Computed values

Q: What does r2SCAN+U give for CaCoF5 (P21/c)?
A: The magnitude of C_Q(Co) is 209 MHz and the highest nuclear quadrupole resonance frequency of cobalt is 43.8 MHz.

Q: What does r²SCAN give for NaCuCdS2 (sodium copper cadmium sulfide) (P3m1, No. 156)?
A: The magnitude of C_Q(Cu) is 62.8 MHz, the highest nuclear quadrupole resonance frequency of copper is 31.4 MHz, the electric field gradient V_zz at Cd is -3.24 ×10²¹ V/m² and the Cd-site field-gradient asymmetry parameter is 0.00.

Task: estimate the r²SCAN result for intermetallic SrAuAl (P-6m2, No. 187).
Answer: magnitude of C_Q(Al) 10.8 MHz and highest nuclear quadrupole resonance frequency of aluminum 3.24 MHz

Task: estimate the r2SCAN+U result for MgNi2O3 (magnesium nickel oxide) (P-3m1, No. 164).
Answer: magnitude of C_Q(Ni) 0.246 MHz and highest nuclear quadrupole resonance frequency of nickel 0.123 MHz

Task: estimate the r²SCAN result for V3Cu2N (vanadium copper nitride) (P4_132, No. 213).
Answer: magnitude of C_Q(Cu) 1.45 MHz, highest nuclear quadrupole resonance frequency of copper 0.724 MHz, electric field gradient V_zz at N -0.36 ×10²¹ V/m², N-site field-gradient asymmetry parameter 0.00, magnitude of C_Q(N) 0.179 MHz and highest nuclear quadrupole resonance frequency of nitrogen 0.134 MHz

Task: estimate the r2SCAN+rVV10 result for RbLaSiTe4 (P2_1/m, No. 11).
Answer: magnitude of C_Q(La) 41.5 MHz, highest nuclear quadrupole resonance frequency of lanthanum 8.37 MHz, electric field gradient V_zz at Si -0.47 ×10²¹ V/m² and Si-site field-gradient asymmetry parameter 0.84

Task: estimate the r²SCAN result for ScMnC2 (scandium manganese carbide) (P6_3/mmc, No. 194).
Answer: magnitude of C_Q(Mn) 6.48 MHz, highest nuclear quadrupole resonance frequency of manganese 1.87 MHz, electric field gradient V_zz at C -0.43 ×10²¹ V/m² and C-site field-gradient asymmetry parameter 0.09

Q: What does r2SCAN+U give for NaMnF3 (sodium manganese fluoride) (Pnma, No. 62)?
A: The magnitude of C_Q(Mn) is 9.14 MHz and the highest nuclear quadrupole resonance frequency of manganese is 2.73 MHz.

Q: What does r²SCAN give for Ti2FeCoIr2In2 (P-4m2, No. 115)?
A: The magnitude of C_Q(In) is 21.1 MHz and the highest nuclear quadrupole resonance frequency of indium is 3.44 MHz.

Task: estimate the r2SCAN+rVV10 result for C11H5F4NO (P-1).
Answer: magnitude of C_Q(N) 2.95 MHz and highest nuclear quadrupole resonance frequency of nitrogen 2.46 MHz

Task: estimate the r²SCAN result for ordered SrPt3Ge0.5Si0.5 (C2/m, No. 12).
Answer: magnitude of C_Q(Ge) 45.8 MHz, highest nuclear quadrupole resonance frequency of germanium 7.60 MHz and electric field gradient V_zz at Si -3.71 ×10²¹ V/m²

Q: What does r²SCAN give for SrNiGeSi2 (I4mm, No. 107)?
A: The magnitude of C_Q(Ni) is 5.23 MHz, the highest nuclear quadrupole resonance frequency of nickel is 2.61 MHz, the electric field gradient V_zz at Ge is -6.23 ×10²¹ V/m², the Ge-site field-gradient asymmetry parameter is 0.00, the magnitude of C_Q(Ge) is 29.5 MHz and the highest nuclear quadrupole resonance frequency of germanium is 4.92 MHz.